Calculated properties

Formula; Symmetry; Theory; Result
Y3Ni4Ge4; Immm; OFR2; electronic density of states near the Fermi level (within about 0.4 eV) 0.594 states/eV per atom
KTlNiCl6; P-31c; HSE06; "calculated lowest direct bandgap 3.53 eV; bandgap calculated with spin–orbit coupling (SOC) 3.53 eV"
Li4CoSnO6; C2; r²SCAN+U; "distance to the convex hull 19 meV atom⁻¹; density 4.64 g/cm^3; formation energy per atom including spin-orbit coupling -1.887 eV atom⁻¹"
BiSbO3; C2/c; r2SCAN; V/N 17.2 Å³ per atom